Computed values

Crystal; Space group; Theory; Remark; Result
NbSe2Br2; P-1; HSE06+D3; -; "unit-cell volume (10 atoms) 244.8 Å³; volume per atom 24.48 Å³"
In2Se3; P21/m; r2SCAN meta-GGA; -; unit cell volume (10 atoms) 290.0 Å³
AgC2N3; Pnma; SevenNet-l3i5 (machine-learned potential); doubtful: it relaxed to a cell whose proportions differ from the given one's by over 8%; conventional cell volume (Z = 4) 435.2 Å³
tetragonal GeAs; -; PET-OMat-S (machine-learned potential); -; "conventional cell volume (4 atoms) 84.89 Å³; volume per atom 21.22 Å³"
orthorhombic SmCoO3; -; r2SCAN meta-GGA; -; unit cell volume (Z = 4) 211.2 Å³
SrCaHf2O6; P4/mmm; SevenNet-0+D3(BJ) (machine-learned potential); -; "volume of the unit cell 138.0 Å³; number of formula units Z 1"
Ni2AuPb; P4/mmm; HSE06 hybrid DFT; -; cell volume (Z = 1) 60.76 Å³
Ca4Cu; Pm-3m; MS2; -; "conventional cell volume 185.4 Å³; number of atoms in the cell 5; volume per atom 37.07 Å³"
MgCdPd4Ga2; P4/mmm; MACE-MPA-0 (machine-learned potential); -; "conventional cell volume 126.4 Å³; number of formula units Z 1"
Na2Hf2Sb2O; I4/mmm; r2SCAN meta-GGA; -; "conventional cell volume 315.6 Å³; number of formula units Z 2"
LiRuO3; R3c; r²SCAN+rVV10; -; conventional cell volume (hexagonal axes, Z = 6) 285.6 Å³
PdSi3P4; I-42m; r2SCAN meta-GGA; -; "cell volume 291.2 Å³; number of formula units Z 2; volume per atom 18.20 Å³"